First-principles data

We ran r2SCAN shifted to the HSE06 gap on SrCuInS3 (Cmcm) and found that its n(0) is 2.58, its optical permittivity ε_opt is 6.64, its real refractive index (589 nm) is 2.82, its birefringence in the long-wavelength limit is 0.060, its 589 nm birefringence is 0.100 and its optical absorption edge at 1 μm⁻¹ (direct transitions only) is 1.75 eV. We ran r2SCAN+DMFT at 600 K with a fixed double counting on TaFe2B4 (Immm) (double counting: fixed, kelvin: 600) and found that its DMFT magnetic-ion character of the band-edge states (lesser of the two edge values, 0 if there is no gap or a broad band defines it) is 0.00 %. We ran r2SCAN meta-GGA on ScAu3Zn2 (P-3m1) and found that its calculated band-gap energy is 0.00 eV. When CeBi2NpO8 (P-1) is calculated with r2SCAN meta-GGA, the E_hull is 75 meV per atom, the cohesive energy per atom is 5.41 eV atom⁻¹, the theoretical density is 9.09 g/cc and the formation energy E_f calculated with spin–orbit coupling (SOC) is -2.378 eV atom⁻¹. When As2TeSe2 (P21/c) (light: 638, lifetime: 1, gap: HSE06, bands: semilocal) is calculated with a photovoltaic cell's simulation (drift-diffusion, with HSE06's gap and AMSET on r2SCAN's bands), the laser power converter efficiency at a wavelength of 638 nm is 45.3 %, the open-circuit voltage under 638 nm laser illumination is 1.09 V, the zero-bias spectral responsivity (SR) at a laser wavelength of 638 nm is 502 mA/W and the fill factor under 638 nm laser illumination is 82 %. When the 193Ir nuclear gamma resonance (NGR) spectrum of Ni2RhIr2 (C2/m) is calculated with r2SCAN meta-GGA, the δ(Ir) relative to metallic Ir is 0.78 mm/s. When LaRhPdGe2 (P4/nmm) is calculated with r2SCAN meta-GGA (remark: metallic, and in good metals electrons carry most of the heat), the B/G ratio is 4.01, the speed of longitudinal sound waves is 4.47 km/s, the transverse acoustic velocity is 1.93 km/s, the mean acoustic wave velocity is 2.18 km/s, the Debye characteristic temperature is 243 K and the minimum lattice thermal conductivity κ_min is 0.65 W/(m·K). We ran r2SCAN+rVV10 on Sc2IBr3 (C2/m) and found that its E_exf per unit area is 12.8 meV/Å^2, its energy per atom required to isolate a layer from the bulk is 53 meV per atom and its exfoliation energy relative to a lower-energy bulk stacking is 13.1 meV/Å^2. When TiNb2C2 (R-3m) is calculated with r2SCAN, Reuss's bound at 300 K, the BR (300 K, r2SCAN) is 228.6 GPa. We ran r2SCAN meta-GGA on Sr2Ag2Zn3 (C2/m) (remark: metallic, and in good metals electrons carry most of the heat) and found that its B/G ratio is 2.30, its speed of longitudinal sound waves is 3.26 km/s, its transverse acoustic velocity is 1.71 km/s, its mean acoustic wave velocity is 1.91 km/s, its Debye characteristic temperature is 196 K and its minimum lattice thermal conductivity κ_min is 0.44 W/(m·K). We ran HSE06 with spin–orbit coupling on the AlxGa1−xP (x = 0.4375)–AlAs1−xPx (x = 0.8125) heterointerface on a (001) Al0.25Ga0.75P substrate and found that its conduction-band offset (AlAs0.1875P0.8125 minus Al0.4375Ga0.5625P) is -0.351 eV, its valence-band offset (Al0.4375Ga0.5625P minus AlAs0.1875P0.8125) is 0.165 eV, its calculated energy gap of Al0.4375Ga0.5625P is 2.229 eV and its calculated energy gap of AlAs0.1875P0.8125 is 2.042 eV. We ran r2SCAN meta-GGA on Mg3CuAu4 (P4/mmm) and found that its C11 is 119 GPa, its C12 is 96.2 GPa, its C13 is 96.1 GPa, its C33 is 119 GPa, its C44 is 59.1 GPa and its C66 is 61.2 GPa. We ran a hydrogen-like model (on r2SCAN's band mass) on a Sn substitutional on In (SnIn) in calcium ferrite-type strontium indate (remark: a hydrogen-like estimate) and found that its donor level below the CBM (HSE06) is 0.02 eV and its deepest defect level from the nearest band edge (HSE06) is 0.02 eV. When the (100) facet of ScCuB (Cmcm) (3.4 Å thick film) is calculated with DFT (PBEsol), the E_surf is 2.19 J/m^2. When Re5Fe (Cmmm) is calculated with PET-OMat-S (machine-learned potential), the Hill-averaged shear modulus GH is 136.3 GPa, the Hill-averaged Young's modulus is 356.9 GPa, the polycrystalline Poisson's ratio ν (Hill average) is 0.309, the longitudinal wave velocity of the polycrystalline aggregate is 5.096 km/s, the transverse wave speed cT in a polycrystalline solid is 2.679 km/s and the Debye temperature ΘD from the average sound velocity is 366.8 K. When interstitial F next to a Ge vacancy (F_i–V_Ge) in diamond-cubic germanium (Fd-3m) is calculated with HSE06 hybrid DFT, the trap level Et − Ev (-2/-3) is 0.73 eV and the trap depth Ec − Et (-2/-3) is 0.01 eV. When ScGaO3 (R-3) (at 600 K) is calculated with r2SCAN meta-GGA, the percentage ratio of third-order to harmonic forces under classical thermal sampling is 20, the 4ph percentage of the scattering rate of heat-carrying modes is 9 and the percentage of κ_lat carried by phonon coherences is 16. We ran r2SCAN+rVV10 with HSE06 band edges on cubic PtP2(100) on trigonal CaZn2As2(10-11) and found that its valence-band offset (PtP2 minus CaZn2As2) is -0.42 eV and its conduction-band offset (PtP2 minus CaZn2As2) is 0.12 eV. We ran r2SCAN meta-GGA on Y4ScS5 (I4/mmm) (remark: metallic, and in good metals electrons carry most of the heat) and found that its B/G ratio is 2.00, its speed of longitudinal sound waves is 6.06 km/s, its transverse acoustic velocity is 3.32 km/s, its mean acoustic wave velocity is 3.70 km/s, its Debye characteristic temperature is 403 K and its minimum lattice thermal conductivity κ_min is 0.94 W/(m·K). When a Si vacancy next to a P substitutional on Si (VSi–PSi) in 4H-silicon carbide is calculated with HSE06 hybrid DFT (remark: P_Si–v_Si can rearrange into a lower defect; v_Si(-4) may not be converged; v_Si can rearrange into a lower defect), the association energy for Fermi level at the conduction band minimum (> 0 is attractive) is 2.01 eV. We ran r2SCAN+rVV10 on Na3Cr2TiTe6 (C2/m) and found that its E_hull is 20 meV per atom, its cohesive energy per atom is 3.38 eV atom⁻¹, its theoretical density is 5.20 g/cc and its formation energy E_f calculated with spin–orbit coupling (SOC) is -0.802 eV atom⁻¹. When Mg6AlBi (Amm2) is calculated with r2SCAN meta-GGA, the Mg–Al nearest-neighbor distance is 3.01 Å, the dNN(Mg–Mg) is 3.07 Å and the Mg–Bi nearest-neighbor distance is 3.13 Å. As measured, WC (P-6m2) has a Debye temperature of 493 K (calorimetric). We ran PBE0 on hexagonal tungsten carbide and found that its Debye characteristic temperature is 686 K. We ran r2SCAN meta-GGA on ErSi on GaP(110) and found that its areal energy density of the interface is -0.892 J/m^2.